Calculated properties

## GeP2Zn (space group P-4m2, no. 115), T = 300 K
r²SCAN results
lattice thermal conductivity: 51 W/(m K)
isotopically pure lattice thermal conductivity: 58 W/(m K)
lattice thermal conductivity in 100 nm grains: 15 W/(m K)
lattice thermal diffusivity: 28 mm²/s
isochoric heat capacity: 1.83 MJ/(m³ K)
heat capacity weighted anharmonic linewidth percent of frequency: 0.61
lab value: GeP2Zn (chalcopyrite, I-42d): thermal conductivity 0.35 W/(cm K) (single crystal)

## X1-Lu2O5Si, T = 600 K
r²SCAN results
lattice thermal conductivity (a): 1.8 W/(m K)
lattice thermal conductivity (b): 2.6 W/(m K)
lattice thermal conductivity (c): 2.1 W/(m K)

## Ba3NaNbO6 (space group R-3c, no. 167), T = 300 K
r²SCAN results
lattice thermal conductivity (a): 3.0 W/(m K)
lattice thermal conductivity (b): 3.0 W/(m K)
lattice thermal conductivity (c): 3.5 W/(m K)

## α-GeTe (space group R3m), at 300 K
r2SCAN+rVV10 results
lattice thermal conductivity (a): 4.6 W/(m K)
lattice thermal conductivity (b): 4.6 W/(m K)
lattice thermal conductivity (c): 2.8 W/(m K)
lab value: thermal conductivity 3 W/(m K) (1e+21 carriers per cm³, 300 K, lattice part, pristine, p-type), thermal conductivity 8 W/(m K) (rhombohedral, 300 K, total, p-type with high carrier concentration)

## F8Mg2Pd (space group C2/m, no. 12), T = 600 K
r²SCAN results
lattice thermal conductivity: 3.0 W/(m K)
isotopically pure lattice thermal conductivity: 3.0 W/(m K)
lattice thermal conductivity in 100 nm grains: 2.5 W/(m K)
lattice thermal diffusivity: 0.89 mm²/s
isochoric heat capacity: 3.37 MJ/(m³ K)
heat capacity weighted anharmonic linewidth percent of frequency: 6.1

## Ca2InO6Ta (space group P2_1/c, no. 14), T = 600 K
r²SCAN results
lattice thermal conductivity (a): 2.8 W/(m K)
lattice thermal conductivity (b): 2.6 W/(m K)
lattice thermal conductivity (c): 2.9 W/(m K)

## Y3BiO7 (space group Cmcm), at 300 K
r²SCAN results
lattice thermal conductivity: 2.7 W/(m K)
isotopically pure lattice thermal conductivity: 2.7 W/(m K)
lattice thermal conductivity in 100 nm grains: 2.0 W/(m K)
lattice thermal diffusivity: 1.1 mm²/s
isochoric heat capacity: 2.41 MJ/(m³ K)
heat capacity weighted anharmonic linewidth percent of frequency: 6.3

## Mg3N3W (space group Cmcm, no. 63), T = 600 K
r²SCAN results
lattice thermal conductivity (a): 5.6 W/(m K)
lattice thermal conductivity (b): 5.4 W/(m K)
lattice thermal conductivity (c): 5.1 W/(m K)

## ZrGeTeSe3 (space group Cmc21), at 600 K
r2SCAN+rVV10 results
lattice thermal conductivity (a): 4.8 W/(m K)
lattice thermal conductivity (b): 0.57 W/(m K)
lattice thermal conductivity (c): 1.6 W/(m K)

## InVO4 (space group Cmcm), at 600 K
r²SCAN results
lattice thermal conductivity (a): 6.9 W/(m K)
lattice thermal conductivity (b): 4.3 W/(m K)
lattice thermal conductivity (c): 5.3 W/(m K)

## AlCaInS4 (space group Cmcm, no. 63), T = 300 K
r²SCAN results
lattice thermal conductivity (a): 4.7 W/(m K)
lattice thermal conductivity (b): 3.1 W/(m K)
lattice thermal conductivity (c): 6.9 W/(m K)

## Bi2O6Ru (space group P4_2/mnm, no. 136), T = 300 K
r²SCAN results
remark: metallic, and in good metals electrons carry most of the heat; the lattice part leaves out scattering by electrons, so may be too high
lattice thermal conductivity (a): 3.1 W/(m K)
lattice thermal conductivity (b): 3.1 W/(m K)
lattice thermal conductivity (c): 3.3 W/(m K)

## BrH2Y (space group P-3m1, no. 164), T = 600 K
r2SCAN+rVV10 results
lattice thermal conductivity (a): 5.7 W/(m K)
lattice thermal conductivity (b): 5.7 W/(m K)
lattice thermal conductivity (c): 0.93 W/(m K)

## SnSr2 (space group Pnma, no. 62), T = 300 K
r²SCAN results
lattice thermal conductivity (a): 1.0 W/(m K)
lattice thermal conductivity (b): 1.1 W/(m K)
lattice thermal conductivity (c): 1.1 W/(m K)

## Ca2K3O6U (space group C2/m, no. 12), T = 600 K
r2SCAN+U results
lattice thermal conductivity (a): 2.5 W/(m K)
lattice thermal conductivity (b): 2.3 W/(m K)
lattice thermal conductivity (c): 2.0 W/(m K)

## beta-CrHgO4, T = 300 K
r²SCAN results
lattice thermal conductivity: 1.5 W/(m K)
isotopically pure lattice thermal conductivity: 1.5 W/(m K)
lattice thermal conductivity in 100 nm grains: 1.4 W/(m K)
lattice thermal diffusivity: 0.70 mm²/s
isochoric heat capacity: 2.10 MJ/(m³ K)
heat capacity weighted anharmonic linewidth percent of frequency: 7.7

## NiMnF6 (space group R-3), at 600 K
r2SCAN+U results
lattice thermal conductivity (a): 4.0 W/(m K)
lattice thermal conductivity (b): 4.0 W/(m K)
lattice thermal conductivity (c): 5.4 W/(m K)

## As2Se3 (space group P-1, no. 2), T = 300 K
r2SCAN+rVV10 results
lattice thermal conductivity: 0.81 W/(m K)
isotopically pure lattice thermal conductivity: 0.82 W/(m K)
lattice thermal conductivity in 100 nm grains: 0.69 W/(m K)
lattice thermal diffusivity: 0.57 mm²/s
isochoric heat capacity: 1.42 MJ/(m³ K)
heat capacity weighted anharmonic linewidth percent of frequency: 1.9
lab value: As2Se3 (phase not stated): thermal conductivity 1.4 W/(m K) (polycrystal, 300 K, approximate value)

## LiLa2OsO6 (space group P21/c), at 300 K
r²SCAN results
lattice thermal conductivity: 3.3 W/(m K)
isotopically pure lattice thermal conductivity: 3.3 W/(m K)
lattice thermal conductivity in 100 nm grains: 2.3 W/(m K)
lattice thermal diffusivity: 1.2 mm²/s
isochoric heat capacity: 2.67 MJ/(m³ K)
heat capacity weighted anharmonic linewidth percent of frequency: 3.4

## Ag2Ba2PSb (space group P-6m2, no. 187), T = 600 K
r2SCAN+rVV10 results
remark: These force constants put the top of the spectrum at 240 cm⁻¹, where frozen waves give 228, so the fit is doubtful
lattice thermal conductivity: 0.89 W/(m K)
isotopically pure lattice thermal conductivity: 0.89 W/(m K)
lattice thermal conductivity in 100 nm grains: 0.77 W/(m K)
lattice thermal diffusivity: 0.62 mm²/s
isochoric heat capacity: 1.44 MJ/(m³ K)
heat capacity weighted anharmonic linewidth percent of frequency: 5.2

## wurtzite CdS (space group P63mc), at 300 K
r2SCAN+rVV10 results
lattice thermal conductivity: 11 W/(m K)
isotopically pure lattice thermal conductivity: 11 W/(m K)
lattice thermal conductivity in 100 nm grains: 5.5 W/(m K)
lattice thermal diffusivity: 6.9 mm²/s
isochoric heat capacity: 1.53 MJ/(m³ K)
heat capacity weighted anharmonic linewidth percent of frequency: 0.90
lab value: thermal conductivity 15.91 W/(m K) (298 K)

## AlIn2N3 (space group Cmc2_1, no. 36), T = 300 K
r²SCAN results
lattice thermal conductivity: 50 W/(m K)
isotopically pure lattice thermal conductivity: 50 W/(m K)
lattice thermal conductivity in 100 nm grains: 14 W/(m K)
lattice thermal diffusivity: 23 mm²/s
isochoric heat capacity: 2.20 MJ/(m³ K)
heat capacity weighted anharmonic linewidth percent of frequency: 0.37

## B6BrK3O10 (space group R3m, no. 160), T = 600 K
r²SCAN results
lattice thermal conductivity: 1.5 W/(m K)
isotopically pure lattice thermal conductivity: 1.5 W/(m K)
lattice thermal conductivity in 100 nm grains: 1.4 W/(m K)
lattice thermal diffusivity: 0.59 mm²/s
isochoric heat capacity: 2.59 MJ/(m³ K)
heat capacity weighted anharmonic linewidth percent of frequency: 5.3

## HfMnO3 (space group R-3, no. 148), T = 600 K
r2SCAN+U results
lattice thermal conductivity: 3.2 W/(m K)
isotopically pure lattice thermal conductivity: 3.2 W/(m K)
lattice thermal conductivity in 100 nm grains: 2.4 W/(m K)
lattice thermal diffusivity: 0.99 mm²/s
isochoric heat capacity: 3.19 MJ/(m³ K)
heat capacity weighted anharmonic linewidth percent of frequency: 5.6